Task: estimate the r2SCAN+U+rVV10 result for CsZn2CrBr8 (R-3).
Answer: m(Cr) 2.92 μB

Q: What does DFT (r2SCAN) give for CeAgAu (P-6m2)?
A: The m(Ce) is 1.14 μB.

Q: What does r2SCAN+D3(BJ) give for Au2P2Se3S (P1)?
A: The calculated VBM–CBM gap is 0.00 eV.

Q: What does r2SCAN+U shifted to the HSE06 gap give for V9Sb7O32 (P-1)?
A: The calculated E_onset − Eg is 0.12 eV, the photon energy at which the direct absorption coefficient reaches 10 μm⁻¹ is 1.78 eV and the ideal solar cell efficiency for a 0.5 μm thick absorber with direct absorption only is 27.3 %.

Q: What does DFT (r2SCAN) give for SrMgRh4 (F-43m)?
A: The Fermi-level density of states is 1.11 per eV per atom.

Q: What does hybrid DFT (HSE06) give for a substitutional N impurity at the Se site (NSe) in wurtzite-stannite CdCu2SiSe4 (site 2a at 0 0.29 0.16) (remark: further charges may be stable)?
A: The transition level ε(0/-1) measured from the VBM is 0.35 eV and the transition level ε(0/-1) measured down from the CBM is 1.22 eV.

Task: estimate the SOGGA result for ZrHfN2 (I4_1/amd).
Answer: formation energy per atom -1.98 eV atom⁻¹

Q: What does r2SCAN+rVV10 give for SrF2 (111) on top of MgCl2 (0001)?
A: The separation work is 0.181 J m⁻², the shortest nearest-neighbor distance across the interface is 3.05 Å and the interface dipole barrier is 0.282 eV.

Task: estimate the r2SCAN+rVV10 result for NdPrTe2 (P-3m1) (remark: 4f moments left out).
Answer: net magnetic moment μ 0.00 μ_B/atom

Task: estimate the hybrid DFT (HSE06) result for RuPtCa2O6 (C2/m).
Answer: calculated lowest direct bandgap 1.33 eV

Q: What does evGW@r2SCAN give for YPO4 (P6_222)?
A: The calculated minimum direct band gap is 8.160 eV.
In experiments on YPO4 (I41/amd), the band gap is 8.1 eV.

Q: What does DFT (r2SCAN) give for chalcopyrite MgSiAs2?
A: The ρ_calc is 3.60 g/cm3, the energy relative to the most stable decomposition products is -21 meV per atom and the crystal binding energy relative to isolated atoms is 3.45 eV atom⁻¹.

Q: What does DFT (r2SCAN) give for BaBPO5 (P3_221)?
A: The Fröhlich α (electrons) is 2.82, the electron-polaron binding energy Eb is 162 meV, the e⁻ polaron eff. mass is 0.88 m₀, the Fröhlich polaron coupling constant for holes is 5.82 and the average longitudinal optical (LO) phonon energy is 55 meV.

Q: What does r2SCAN+rVV10 give for C13H9BF2N2O (Cc)?
A: The mean Bader effective charge QB of C is 0.19 e, the mean Bader effective charge QB of H is 0.11 e, the mean Bader effective charge QB of B is 2.43 e, the mean Bader effective charge QB of O is -1.15 e, the mean Bader effective charge QB of N is -1.55 e and the mean Bader effective charge QB of F is -0.86 e.

Task: estimate the DFT (r2SCAN) result for In3IrNi2Y3 (P-62m).
Answer: CIELAB lightness L* 76, CIELAB red-green coordinate a* 0.00, CIE 1976 b* coordinate -2 and C*ab 2

Q: What does DFT (r2SCAN) give for Tl2Ag2NpS4 (C2/m)?
A: The average electron effective mass is 3.90 m₀.

Q: What does DFT (r2SCAN) give for In3Zn (R-3m)?
A: The 3d orbital population per Zn atom (occupied states) is 10, the occupied Zn 3d band center relative to the Fermi level is -7.63 eV, the 5s orbital population per In atom (occupied states) is 1.3, the occupied In 5s band center relative to the Fermi level is -4.90 eV, the 5p orbital population per In atom (occupied states) is 2.0 and the occupied In 5p band center relative to the Fermi level is -3.43 eV.

Q: What does r2SCAN+rVV10 give for ZnCaSrAs2 (Cmc2_1) (at 600 K)?
A: The κ_lat (a axis) is 1.8 W/mK, the lattice contribution to the b-axis thermal conductivity is 1.1 W/mK and the phonon thermal conductivity parallel to c is 1.2 W/mK.

Task: estimate the DFT (r2SCAN) result for ZnRh2Y5 (I4/mcm).
Answer: volume dependence of the magnetic moment, ∂ln m/∂ln V -2.89 and bulk modulus −V(∂P/∂V) 61.9 GPa

Task: estimate the DFT (r2SCAN) result for α-CrHgO4.
Answer: C11 55.8 GPa, C12 32.3 GPa, C13 17.8 GPa, C22 45.7 GPa, C23 10.5 GPa and C33 44.6 GPa

Q: What does SevenNet-l3i5 (machine-learned potential) give for neutral antisite In on the Ni sublattice (InNi) in InAu2Ni (P4/mmm) (32-atom cell, from the pure elements)?
A: The E_form is 0.45 eV.

Task: estimate the r2SCAN+U result for NpPbF6 (Fm-3m).
Answer: formation energy per atom -3.38 eV atom⁻¹

Task: estimate the DFT (r2SCAN) result for Ga2Au3Y (C2/m).
Answer: V/N 18.9 Å³ per atom

Task: estimate the r2SCAN+rVV10 result for InCuSiTe4 (I-4).
Answer: bulk modulus −V(∂P/∂V) 34.3 GPa